Computed values

When a mercury dopant on an indium site (Hg(In)) (site 1 of 2) in Al5In2As7 in R3m (1/6 substitution) is calculated with r²SCAN, the calculated width of the largest electronic gap close to EF is 1.119 eV and the calculated occupied-unoccupied gap is 0.000 eV.

We ran r²SCAN on Ag2HgGeTe2S2 in C2 and found that its volume is 27.1 Å^3/atom.

When Na3La9O27B8 in P-62m is calculated with r²SCAN (remark: without LO-TO splitting), the maximum zone-center phonon frequency (no LO-TO splitting) is 1353 cm^-1.

We ran r²SCAN on Pd2Ni2Ti2HfAs4 in Pm and found that its electronic density of states N(EF) with SO coupling is 0.18 per eV per atom.

When AuNb2 in P4/nmm is calculated with r²SCAN, the electronic density of states at the Fermi level N(EF) is 0.77 per eV per atom.

We ran r²SCAN on ordered Cs0.25K0.25Na0.5Li3SiO4 in I4/m and found that its ΔHf is -2.51 eV/atom.

When Sn4PtNi3La2 in P-4m2 is calculated with r²SCAN, the electronic density of states at the Fermi level N(EF) is 0.61 per eV per atom.

We ran r2SCAN+rVV10 on PaLi2Rb2Te4 in C2/m and found that its me* (DOS) is 11 m₀, its CB effective density of states at 300 K is 8.6e+20 cm^-3, its energy of the next same-spin conduction band above the lowest conduction band is 0.06 eV, its hole DOS effective mass is 22 m₀, its hole effective density of states (Nv) at 300 K is 2.6e+21 cm^-3 and its splitting between the top valence band and the next same-spin band is 0.97 eV.

We ran r2SCAN+rVV10 shifted to the HSE06 gap on K2SrCd2S4 in C2/m and found that its principal index of refraction at λ = 589 nm with vibration direction 12° from c is 2.16, its refractive index at 589 nm for light polarized along b is 2.19 and its 589 nm refractive index along an indicatrix axis inclined at 32° to a is 2.21.

When TaGd2CeO7 in Cmcm is calculated with r2SCAN+U shifted to the HSE06 gap, the zero-frequency electronic refractive index is 2.02, the ε∞ is 4.07, the 589 nm refractive index is 2.05, the long-wavelength birefringence is 0.039, the refractive-index anisotropy at 589 nm is 0.047 and the Abbe coefficient is 38.

We ran r²SCAN on Ga6La4O15 in Ima2 and found that its lattice vibrational free energy at 50 K is 62 meV/atom, its lattice vibrational free energy at 100 K is 60 meV/atom, its lattice vibrational free energy at 200 K is 49 meV/atom, its lattice vibrational free energy at 298 K is 30 meV/atom, its lattice vibrational free energy at 600 K is -64 meV/atom and its lattice vibrational free energy at 1000 K is -244 meV/atom.

When PdCrHf2 in P4/mmm is calculated with r2SCAN with spin–orbit coupling, the Cr orbital magnetic moment (spin quantization axis along c) is -0.057 μB, the Pd orbital magnetic moment (spin quantization axis along c) is 0.004 μB, the Cr orbital magnetic moment (spin quantization axis along a) is -0.053 μB and the Pd orbital magnetic moment (spin quantization axis along a) is -0.001 μB.